Calculated properties

When PbZnS2 (space group P-4m2) is calculated with PET-OMat-S (machine-learned potential), the lowest zone-center optical phonon frequency (negative if imaginary) is 57.36 cm-1.

We ran DFT (PBEsol) on Si4 Ta1 W1 (space group No. 65) and found that its lowest zone-center optical phonon frequency (negative if imaginary) is 140.9 cm-1.

We ran DFT (PBE) on fluorite-type lanthanum dihydride (+3% biaxial strain parallel to (001), zero out-of-plane strain) and found that its lowest zone-center optical phonon frequency (negative if imaginary) is 724.6 cm-1.

When SnGe2SiO8 (space group Pmmm) is calculated with MACE-MPA-0+D3(BJ) (machine-learned potential), the lowest zone-center optical phonon frequency (negative if imaginary) is 112.1 cm-1.